DFT results

## theta-Al2O3
DFT-PBE results
unit-cell volume (Z = 4): 193.1 Å³

## Au6Cu11Na2 (space group R-3m)
DFT-r2SCAN results
unit-cell volume (hexagonal axes): 868.1 Å³
number of atoms in the cell: 57

## Ga3InLi4Te8 (space group P-4)
r²SCAN+rVV10 results
unit-cell volume (16 atoms): 484.5 Å³

## CaH4Ti (space group R-3m)
HISS results
unit-cell volume (hexagonal axes, Z = 3): 166.3 Å³